Calculated properties

Task: estimate the GGA-PBEsol result for intermetallic Zr2Pt3In2 (R-3m).
Answer: cell volume V (hexagonal axes) 413.2 Å³, number of formula units Z 3 and volume per atom 19.68 Å³

Task: estimate the r²SCAN result for intermetallic Li2PtAl (F-43m).
Answer: cell volume V 219.4 Å³ and number of formula units Z 4

Q: What does r2SCAN+rVV10 give for RbNaTa2O6 (P4/mmm)?
A: The cell volume V (10 atoms) is 126.1 Å³.

Q: What does PET-OMat-S (machine-learned potential) give for Al4P3Sb (Cm)?
A: The cell volume V is 366.5 Å³ and the number of atoms in the cell is 16.

Q: What does HISS give for intermetallic Ni3Zn3Ga (R-3m)?
A: The cell volume V (hexagonal axes, 21 atoms) is 272.8 Å³.

Task: estimate the GGA-PBEsol result for intermetallic Sc5In4Tl (P4/mmm).
Answer: cell volume V (Z = 1) 217.4 Å³ and volume per atom 21.74 Å³

Q: What does SevenNet-l3i5+D3(BJ) (machine-learned potential) give for InAlPSb (Pmm2)?
A: The cell volume V is 108.3 Å³, the number of formula units Z is 1 and the volume per atom is 27.07 Å³.

Task: estimate the GGA-PBEsol result for the palladium platinum sulfide PdPt3S4 (Fmmm).
Answer: cell volume V 586.4 Å³ and number of formula units Z 4

Task: estimate the GGA-PBE result for the hafnium zirconium niobium oxide HfZrNb2O8 (C2/m).
Answer: cell volume V 299.8 Å³ and number of formula units Z 2

Q: What does r²SCAN give for NaPuCO5 (P63/mmc)?
A: The cell volume V (Z = 2) is 203.9 Å³ and the volume per atom is 12.74 Å³.

Task: estimate the r²SCAN result for the cesium indium chloride CsInCl3 (Pm-3m).
Answer: cell volume V 158.2 Å³ and number of atoms in the cell 5

Task: estimate the r2SCAN+rVV10 result for CdBe3Te4 (I-42m).
Answer: cell volume V (16 atoms) 401.1 Å³ and volume per atom 25.07 Å³